AuTi4SiN2 (P-6m2)
functional: HSE06
electronic density of states near the Fermi level (within about 0.2 eV): 0.307 states/eV per atom
G_VRH: 98.60 GPa
VRH-averaged elastic modulus E: 254.1 GPa
elastic modulus C11: 313.6 GPa
elastic modulus C12: 142.0 GPa
elastic modulus C13: 133.6 GPa

ZnZr5 (P4/mmm), (110) face, 8.9-Å-thick slab
functional: SG4
electronic density of states near the Fermi level (within about 0.2 eV): 1.531 states/eV per atom

Ga3AgSr2 (Pmm2)
functional: HSE06
electronic density of states near the Fermi level (within about 0.2 eV): 0.514 states/eV per atom

MgAuY2 (Fm-3m)
functional: WC
electronic density of states near the Fermi level (within about 0.2 eV): 0.867 states/eV per atom
mean Fermi velocity ⟨vF⟩: 3.297 10⁵ m/s

In2AuPd (Fm-3m), (110) face, 7.0-Å-thick slab
functional: r²SCAN+rVV10
electronic density of states near the Fermi level (within about 0.2 eV): 0.295 states/eV per atom

Ag2Au3Pt2 (C2/m), (001) face, 17.0-Å-thick slab
functional: HSE06
electronic density of states near the Fermi level (within about 0.2 eV): 0.300 states/eV per atom

Mo2VZr2 (R-3m), at the lattice parameters of Ti2VMo2
functional: r²SCAN
electronic density of states near the Fermi level (within about 0.2 eV): 0.943 states/eV per atom

ReMoS3Se (Cm), free-standing 2D crystal, 3-layer-thick film
functional: rVV10
electronic density of states near the Fermi level (within about 0.2 eV): 0.513 states/eV per atom

AgAs (P-3m1)
functional: HSE12s
electronic density of states near the Fermi level (within about 0.2 eV): 0.319 states/eV per atom
mean Fermi velocity ⟨vF⟩: 7.907 10⁵ m/s

Al3PtPd2 (P4/mmm)
functional: r²SCAN+rVV10
electronic density of states near the Fermi level (within about 0.2 eV): 0.303 states/eV per atom

BiInSc4N2 (P-6m2), (11-20) face, 4.9-Å-thick slab
functional: r²SCAN+SOC
electronic density of states near the Fermi level (within about 0.2 eV): 0.836 states/eV per atom

CuSr2S3 (Immm)
functional: HSE06
electronic density of states near the Fermi level (within about 0.2 eV): 0.092 states/eV per atom

InZn3Ca4 (I4/mmm), (100) face, 10.4-Å-thick slab
functional: r²SCAN+D3(BJ)-ATM
remark: doubtful
electronic density of states near the Fermi level (within about 0.2 eV): 0.502 states/eV per atom

SnCo2Zr2 (Cmmm)
functional: WC
electronic density of states near the Fermi level (within about 0.2 eV): 0.899 states/eV per atom

PtCo4Mn3 (P-4m2), +3% shear, axes [100] and [001]
functional: PBEsol
remark: doubtful
electronic density of states near the Fermi level (within about 0.2 eV): 1.090 states/eV per atom
spin polarization around the Fermi energy: -41.02 %
energy difference ΔE with respect to the unstrained lattice: 8.153 meV atom⁻¹
shearing stress (τ): 5.239 GPa

Ti3SSe2Te3 (P3m1), at the lattice parameters of Hf3SSe2Te3
functional: r²SCAN+rVV10
electronic density of states near the Fermi level (within about 0.2 eV): 0.340 states/eV per atom